DFT results

## LaLuInF7 [Amm2]
HSE06 results
calculated VBM–CBM gap: 5.1 eV

## CuCr3(PO4)4 [Pm], at 300 K
r2SCAN+U results
intragranular κ_lat along the a axis (grain size 100 nm): 6.4 W/(m·K)
b-axis κ_ph within one 100 nm crystallite: 7.0 W/(m·K)
intragrain lattice thermal conductivity along c for a grain size of 100 nm: 5.4 W/(m·K)

## Cu3TaSe3S [R3m]
r²SCAN results
electron effective mass in the ab plane: 1.1 m₀
m_e*[001]: 1.2 m₀

## orthorhombic SnSe [Pnma], Sn_i
r2SCAN+rVV10 with HSE06 band edges results
remark: further charges may be stable
ε(+3/+4) − E_v: 0.07 eV
E_c − ε(+3/+4): 0.97 eV
ε(+2/+3) − E_v: 0.18 eV
E_c − ε(+2/+3): 0.87 eV
ε(0/+2) − E_v: 0.59 eV
E_c − ε(0/+2): 0.45 eV